According to HSE06 hybrid DFT, Cs2NiAtO6 (C2/m) has a maximum absolute local magnetic moment on Ni (atomic-sphere integration) of 0.89 μB and a maximum absolute local magnetic moment on O (atomic-sphere integration) of 0.10 μB. At the HSE06 hybrid DFT level, InSb3Se6 (R3m) shows a calculated Eg of 0.54 eV. At the r2SCAN+rVV10 level, R-3 Mo3Te4(10-11) on R-3 ZnPtF6(01-12) shows a minimum distance across the interface d_min of 2.15 Å and an interface dipole (ID) of -1.44 eV. According to r2SCAN+rVV10 with HSE06 band edges, a Ru7B3(11-20) contact to ScAlN2(010) [wurtzite (10-10)] (remark: this method failed a lab check: a barrier's change between two metals on one substrate) has a φBn of 2.26 eV and a φBp of 1.95 eV. At the r2SCAN+rVV10 level, Cs2SnSeS2 (C2/m) shows a shear modulus of 6.7 GPa, a Young's modulus of 17.7 GPa, a Poisson ratio of 0.32, a mass density of 3.98 g/cm^3, a hydrostatic bulk modulus of 15.9 GPa and a Ranganathan–Ostoja-Starzewski anisotropy index of 3.9. At the B3LYP level, marcasite-type RuP2 (Pnnm) (on the r2SCAN structure) shows a calculated Eg of 1.46 eV. When RuP2 (Pnnm) is measured, the optical gap is 0.8 eV (300 K, direct). At the r2SCAN+SOC level, YbClF (P4/nmm) (remark: The undoped crystal's own electrons and holes change the coefficient by 10 μV/K or more up to 10¹⁹ per cm³ at 300 K, up to 10²¹ at 600 K and up to 10²¹ at 900 K, and the second set's often at heavier doping and lower temperature too. Those values, of which some even have their sign reversed, hang on the gap, and on giving electrons and holes the same relaxation time. r2SCAN usually makes a gap too narrow. HSE06 gives these bands a gap of 2.61 eV; The holes are so heavy that they may hop rather than move in bands, which the calculation assumes) shows an undoped electrical conductivity over relaxation time at 600 K of 0.51 ×10¹⁸ per Ω m s and an undoped electrical conductivity over relaxation time at 900 K of 3.6 ×10¹⁸ per Ω m s. According to DFT (PBEsol), KHCl2 (R-3m) has a calculated minimum vertical band gap of 5.508 eV. At the r2SCAN meta-GGA level, Na2Zn2O3 (P4_32_12) shows a zz component of the Na electric-field-gradient tensor in its principal axis system of -1.61 ×10²¹ V/m², a ηQ(Na) of 0.27, a modulus of the sodium nuclear quadrupole coupling e²Qq/h of 4.04 MHz, a highest-frequency Na NQR line of 2.04 MHz, a zz component of the Zn electric-field-gradient tensor in its principal axis system of 6.43 ×10²¹ V/m² and a ηQ(Zn) of 0.77. At the r2SCAN+rVV10 level, I222 Ag2BaSnSe4(001) on P63mc AlN(11-20) shows a work of separation of 0.857 J/m², a minimum distance across the interface d_min of 2.31 Å and an interface dipole (ID) of 0.752 eV. According to r2SCAN meta-GGA, Zr3IrC (Cmcm) has an elastic stiffness C11 of 247 GPa, an elastic stiffness C12 of 141 GPa, an elastic stiffness C13 of 114 GPa, an elastic stiffness C22 of 258 GPa, an elastic stiffness C23 of 119 GPa and an elastic stiffness C33 of 261 GPa. At the PBEsol+DMFT at 600 K level, AlVO(BO3) (Pnma) shows a magnetic-ion contribution to the states at the poorer edge of the DMFT gap (0 if there is no gap or a wide band sets it) of 4 %.